Simulation summary

Rh2O3(II)-type indium oxide, T/K = 300 | r2SCAN meta-GGA | 50% thermal conductivity accumulation frequency at 100 nm grain size 87 cm^-1 | 90% thermal conductivity accumulation frequency at 100 nm grain size 197 cm^-1